Simulation summary

Mn2Ba3S7 (I4/mmm, no. 139) was studied in r2SCAN, where its site moments (Mn) equals 3.46 μB.